DFT results

Task: estimate the GGA-PBE result for SnSiO4 [Cmmm].
Answer: unit cell volume 122.4 Å³ and number of atoms in the cell 12

Q: What does GGA-PBE give for Co4InP [P-6m2, no. 187]?
A: The unit cell volume is 73.75 Å³ and the number of atoms in the cell is 6.

Q: What does r2SCAN+rVV10 give for C8H16N2O3 [P-1, no. 2]?
A: The unit cell volume is 457.0 Å³, the number of atoms in the cell is 58 and the volume per atom is 7.880 Å³.

Q: What does GGA-PBEsol give for PtPbSe [Pca21, no. 29]?
A: The unit cell volume is 260.1 Å³ and the number of formula units Z is 4.

Q: What does SCAN+rVV10 give for AuCd4 [I4/mmm, no. 139]?
A: The unit cell volume is 198.4 Å³ and the number of atoms in the cell is 10.

Task: estimate the r2SCAN+rVV10 result for rock salt lithium bromide [Fm-3m, no. 225].
Answer: unit cell volume 161.0 Å³, number of formula units Z 4 and volume per atom 20.12 Å³

Q: What does PET-OMat-S (machine-learned potential) give for Ni4PdAl3 [P4/mmm, no. 123]?
A: The unit cell volume is 98.01 Å³ and the number of atoms in the cell is 8.

Q: What does r²SCAN give for U2N2S [P-3m1]?
A: The unit cell volume is 84.85 Å³ and the number of atoms in the cell is 5.

Q: What does optB86b-vdW give for Li3Al2 [R-3m]?
A: The unit cell volume (hexagonal axes, 15 atoms) is 241.1 Å³.

Task: estimate the r2SCAN+D4 result for h-YMO [P63cm, no. 185].
Answer: unit cell volume (Z = 6) 368.1 Å³

Task: estimate the HSE result for Mg2OS [I-42d, no. 122].
Answer: unit cell volume (Z = 4) 260.9 Å³

Task: estimate the PET-MAD-S 1.6+D3(BJ) (machine-learned potential) result for Pt3S2Se4 [C2/m, no. 12] (remark: doubtful: it relaxed to a cell whose proportions differ from the given one's by over 8%).
Answer: unit cell volume 364.7 Å³, number of formula units Z 2 and volume per atom 20.26 Å³

Task: estimate the GGA-PBEsol result for Sn2CGe [R3m].
Answer: unit cell volume (hexagonal axes) 523.3 Å³, number of atoms in the cell 24 and volume per atom 21.80 Å³

Q: What does HSEsol give for Sn7Si [R3m, no. 160]?
A: The unit cell volume (hexagonal axes) is 771.3 Å³ and the number of atoms in the cell is 24.

Task: estimate the MACE-MPA-0 (machine-learned potential) result for LaSn2TaO6 [C2/m].
Answer: unit cell volume (Z = 2) 317.9 Å³ and volume per atom 15.89 Å³

Task: estimate the r2SCAN+rVV10 result for C16H18ClNO [P-1, no. 2].
Answer: unit cell volume 661.6 Å³ and number of atoms in the cell 74

Task: estimate the r2SCAN+rVV10 result for Li2HgSeI2 [Cmc21, no. 36].
Answer: unit cell volume (Z = 4) 735.8 Å³

Q: What does r²SCAN give for LaAgZnF6 [P42nm, no. 102]?
A: The unit cell volume (Z = 2) is 288.2 Å³ and the volume per atom is 16.01 Å³.

Q: What does r2SCANh give for pyrite-type NiS2 [Pa-3]?
A: The unit cell volume is 187.8 Å³, the number of atoms in the cell is 12 and the volume per atom is 15.65 Å³.

Q: What does DFT-LDA give for Sc2ZnAl3 [R-3m, no. 166]?
A: The unit cell volume (hexagonal axes) is 298.7 Å³ and the number of atoms in the cell is 18.

Q: What does PET-OMAD-S (machine-learned potential) give for titanium monosilicide [Cmmm, no. 65]?
A: The unit cell volume is 56.37 Å³ and the number of formula units Z is 2.

Task: estimate the MACE-MPA-0 (machine-learned potential) result for K2TaRuO6 [Fm-3m] (remark: not the ground state).
Answer: unit cell volume 506.7 Å³ and number of formula units Z 4

Task: estimate the r²SCAN result for HfCuSn2 [P4/nmm].
Answer: unit cell volume 157.8 Å³, number of atoms in the cell 8 and volume per atom 19.73 Å³

Q: What does r2SCAN+U give for ZrVF6 [P4/mmm]?
A: The unit cell volume (8 atoms) is 136.9 Å³.